formula  space group  functional  result
Au4AgSn  C2/m  r²SCAN  unit cell volume (Z = 2) 220.7 Å³
KCoO2  P4/nmm  r2SCAN+rVV10  cell volume (8 atoms) 111.6 Å³
In2NbSbO8  Cm  MACE-MPA-0 (machine-learned potential)  unit cell volume (Z = 2) 354.7 Å³
rock-salt ZnS  Fm-3m  r²SCAN  unit cell volume (Z = 4) 129.8 Å³
YTi2Rh3  P4/mmm, #123  DFT-LDA  cell volume V 94.10 Å³; number of formula units Z 1
Mg3Sn2O7  Cmc21, #36  MACE-MPA-0 (machine-learned potential)  conventional cell volume 550.7 Å³; number of atoms in the cell 48; volume per atom 11.47 Å³
Rb4SrCl6  R-3c  r2SCAN+rVV10  conventional cell volume (hexagonal axes) 2177 Å³; number of formula units Z 6
SiO2  I41/amd, #141  BKS (force field)  cell volume V (12 atoms) 98.37 Å³; volume per atom 8.197 Å³
Li2BaMg6Ti6O20  R-3, #148  r2SCAN+U  volume of the conventional unit cell (hexagonal axes, 105 atoms) 1138 Å³
CsAuTe2Se  C2/c, #15  HSE  cell volume V (20 atoms) 783.9 Å³; volume per atom 39.20 Å³
matlockite-type BaClF  P4/nmm  r2SCAN0  cell volume (Z = 2) 139.3 Å³
ZrO2  C2/c  GGA-PBE  cell volume 477.4 Å³; number of formula units Z 12; volume per atom 13.26 Å³
shandite Ni3Pb2S2  -  AM05  volume of the unit cell (hexagonal axes) 365.5 Å³; number of formula units Z 3
fcc Au  -  optB86b-vdW  volume of the conventional unit cell 69.94 Å³; number of atoms in the cell 4
SrCu3Al2  P6/mmm, #191  SevenNet-0 (machine-learned potential)  cell volume V 104.7 Å³; number of formula units Z 1; volume per atom 17.45 Å³
LiPt2Hg  P4/mmm, #123  GGA-PBEsol  cell volume 61.36 Å³; number of atoms in the cell 4